Calculated properties

[r²SCAN] ErRh3B in Pm-3m: interband part of Im ε(ω) at a photon energy of 3 eV = 14, interband part of Im ε(ω) at a photon energy of 5 eV = 10
[r²SCAN+U] tetragonal CrO6PdSb in P4_2nm, at a temperature of 600 K: cubic force at classical thermal amplitudes (% of harmonic) = 18, percentage contribution of four-phonon processes to the scattering of heat-carrying phonons = 19, percentage of lattice thermal conductivity from wave-like tunnelling = 5
[r²SCAN+rVV10] ZnAl4S7 in Pmn21 (remark: without LO-TO splitting): highest phonon wavenumber at q = 0 (without LO–TO splitting) = 535 1/cm
[r²SCAN with HSE06 band edges] Ti2AlC–4H-SiC(0001) interface (remark: this method failed its lab check): electron Schottky barrier = 1.03 eV, hole Schottky barrier = 2.11 eV
[LC-ωPBE] Cu2GaBS4 in I-4, +1.5% uniaxial strain along [100]: softest optical mode frequency at q = 0 (negative if unstable) = 90.47 1/cm
[MACE-MPA-0 (machine-learned potential)] Mg2CdZnO4 in R-3m: bulk modulus B_0 = 146 GPa
[r²SCAN+rVV10] triclinic Hg2I4InRb in P1: calculated energy gap = 2.31 eV
[r²SCAN+rVV10] trigonal Cl6LiRbSb in P312: E_hull = 79 meV per atom, cohesive energy = 2.97 eV per atom, density = 2.64 g/cm3, DFT+SOC formation energy = -1.509 eV per atom
[r²SCAN] CuScTe2 in R3m: mean atomic volume = 26.4 Å3/atom
[HSE06] ZrOS in P-62m: calculated minimum direct energy gap = 1.32 eV
[r²SCAN shifted to the HSE06 gap] orthorhombic AsAu2Na4P in Amm2: long-wavelength refractive index = 3.43, high-frequency relative permittivity = 11.8, optical constant n at 589 nm = 2.67, optical anisotropy Δn in the long-wavelength limit = 1.584, optical anisotropy Δn (589 nm) = 2.277, energy at which direct absorption first reaches 1 per micrometre = 1.07 eV
[r²SCAN] monoclinic LaPdSn2 in P2_1/m: La-5d N(E_F) per eV per La atom = 0.53, La-4f N(E_F) per eV per La atom = 0.099, Pd-4d N(E_F) per eV per Pd atom = 0.21, Sn-5s N(E_F) per eV per Sn atom = 0.041, Sn-5p N(E_F) per eV per Sn atom = 0.29
[SCAN+rVV10] Y2O2BrI in P4mm, Te substituting for Br, 1 in 4: cell spin magnetic moment = 1 μB
[r²SCAN] tetragonal ClGa4La3 in I4/mcm: modulus of rigidity = 51.0 GPa, Young modulus = 123 GPa, Poisson's ratio = 0.20, density = 6.33 g/cm3, bulk modulus (K) = 68.4 GPa, Ranganathan–Ostoja-Starzewski anisotropy index = 0.22
[HSE06] tetragonal lanthanum arsenate (LaAsO4) in I4_1/a: calculated minimum direct energy gap = 6.28 eV, calculated band gap with SOC = 6.28 eV
[r²SCAN+U] monoclinic BaCo2O8P2 in P2_1/c: average atomic basin volume of barium from Bader analysis = 25.2 Å3, average atomic basin volume of cobalt from Bader analysis = 11.1 Å3, average atomic basin volume of phosphorus from Bader analysis = 2.8 Å3, average atomic basin volume of oxygen from Bader analysis = 16.2 Å3